SnNbS2 in P-3m1, no. 164 was studied in r2SCAN, where its net moment equals 0.0 μB/atom.
Within r²SCAN+rVV10, LiAsF6·H2O in Imma, no. 74 is found to have a net moment of 0.0 μB/atom.
AlB2-type NbB2 in P6/mmm (+1% uniaxial strain along [0001], other dimensions held) was studied in LDA, where its density of states within about 0.2 eV of the Fermi level equals 0.341 states/eV per atom and its mean Fermi velocity equals 8.221 10⁵ m/s.
Within DD-r²SCANH with spin-orbit coupling, Cu2ZnGeO4 in Pmn21 is found to have an excess of the least direct gap over the band gap by DD-r2SCANH of 0.14 eV.
CsThCuAu3 in P3m1, no. 156 was studied in r2SCAN, where its volume equals 28 Å³/atom.
VCuZn2Ga2 in P4/nmm, no. 129 was studied in r2SCAN, where its bulk modulus equals 127 GPa.
Mg5Ag3Sb in P63/mcm, no. 193 was studied in r2SCAN, where its energy of formation equals -0.1 eV/atom.
Within r²SCAN+rVV10, Tl3InCl4 in Pmmn is found to have an energy of formation of -1.1 eV/atom.
Within LDA, TiTa3 in Cmmm, no. 65 (on the lattice of TiMo3) is found to have a density of states within about 0.2 eV of the Fermi level of 1.427 states/eV per atom and a mean Fermi velocity of 3.949 10⁵ m/s.
Within r2SCAN, CaMoN2 in R3m is found to have a net moment of 0.0 μB/atom.
CsBr2F in P4/mmm, no. 123 was studied in PBEsol (remark: without LO-TO splitting), where its top optical phonon equals 275 cm-1.
Ba2CoS3 in Pnma, no. 62 was studied in r2SCAN, where its energy of formation equals -1.8 eV/atom.
Within PBE, AlInN2 in P4/nmm, no. 129 (on the lattice of ScInN2) is found to have a calculated smallest direct gap of 0.542 eV. Measurements on Al0.5In0.5N (alloy, wurtzite, P63mc) find an optical gap of 2.56 eV (film, sputtered on sapphire, degenerate n-type 10^20-10^21 cm-3, Burstein-Moss shifted).
CaP2N4 in P21, no. 4 was studied in G0W0 with the Bethe-Salpeter equation (from r²SCAN) (remark: estimated for the indirect exciton, with the direct one at 5.97 eV), where its calculated optical gap by G0W0 and the Bethe-Salpeter equation equals 5.88 eV.
CuBeP in F-43m, no. 216 was studied in LAK, where its net moment equals 0.0 μB/atom.
A 2D sheet of SnGeSe2 in P21/m, no. 11 (1 layer) was studied in rev-vdW-DF2, where its cleavage energy equals 0.5 J/m2.
Within r²SCAN+rVV10, CsYZnSe3 in Cmcm, no. 63 is found to have a density of 4.90 g/cm³, an energy above competing phases of -27 meV/atom and a cohesive energy of 4.15 eV/atom. Experimentally, it has a density of 4.864 g/cm³ (orthorhombic, 153 K, calculated from lattice parameters, X-ray).
Within r²SCAN, from the optical spectrum, PbTaSe2 in P-6m2 is found to have a plasma energy of the free electrons of 4.45 eV.
beryllium metaphosphate in I4122, no. 98 was studied in PBE, where its density equals 1.27 g/cm³, its energy above competing phases equals 112 meV/atom and its cohesive energy equals 5.46 eV/atom.
Within r2SCAN, MgPt4Hg2Zn in P4/mmm, no. 123 is found to have a net moment of 0.0 μB/atom.
Within r²SCAN+rVV10, KNbV2O8 in C2/m, no. 12 is found to have a net moment of 0.0 μB/atom.
Within r2SCAN, La3Cu3O7 in Cm, no. 8 is found to have a density of 5.47 g/cm³, an energy above competing phases of 67 meV/atom and a cohesive energy of 5.71 eV/atom.
3R-AgRhO2 was studied in MACE-MPA-0 (machine-learned potential), where its volume equals 13 Å³/atom.
Within PBE, Ho3Pd4Ge4 in Immm, no. 71 (remark: 4f levels left out) is found to have a calculated band gap of 0.0 eV.